Ba3MnS5 (space group I4/mcm) by r2SCAN+rVV10 => unit-cell volume (Z = 4) 960.5 Å³
Ba3LaO12Ta3 (space group R3m) by r²SCAN => unit-cell volume (hexagonal axes) 792.9 Å³, number of atoms in the cell 57
Ba2AuS2Br (space group R-3m) by PBEsol => unit-cell volume (hexagonal axes, 18 atoms) 660.9 Å³, volume per atom 36.72 Å³
GeSnTe2 (space group Pm) by r2SCAN+rVV10 => unit-cell volume 120.5 Å³, number of formula units Z 1, volume per atom 30.12 Å³
molybdenum mononitride (MoN) (space group P6_3/mmc) by r²SCAN => unit-cell volume 79.92 Å³, number of formula units Z 4, volume per atom 9.990 Å³
As5BGa4 (space group R3m) by PBE+D3(BJ) => unit-cell volume (hexagonal axes) 646.6 Å³, number of atoms in the cell 30, volume per atom 21.55 Å³
InSSi (space group R3m) by r2SCAN+rVV10 => unit-cell volume (hexagonal axes) 451.3 Å³, number of formula units Z 6, volume per atom 25.07 Å³
Ca5N4SeSr3 (space group Cm) by PBEsol => unit-cell volume 616.7 Å³, number of formula units Z 2
Mg2B6O11 (space group C2) by r2SCAN0 => unit-cell volume 287.7 Å³, number of atoms in the cell 38
Ru5Sc4V (space group P4/mmm) by r²SCAN => unit-cell volume 156.5 Å³, number of atoms in the cell 10
ordered InP0.5Sb0.5 (space group P-4m2) by r²SCAN => unit-cell volume 120.8 Å³, number of atoms in the cell 4
ReNi4 (space group I4/m) by PBEsol => unit-cell volume (10 atoms) 110.8 Å³